Q: What does r2SCAN+rVV10 give for ZnInAlTe2Se2 (space group P1) (evaluated at temperature T = 600 K)?
A: The frequency below which heat is carried (50%) is 32 cm-1 and the frequency below which heat is carried (90%) is 66 cm-1.

Task: estimate the r2SCAN+rVV10 result for Cs6SrBr8 (space group R-3).
Answer: electron density of states mass 0.41 m_e, effective density of conduction states at 300 K 6.5e+18 per cm³, distance to the next conduction band 0.98 eV, hole mass 8.5 m_e, hole density of states mass 11 m_e and effective density of valence states at 300 K 9.2e+20 per cm³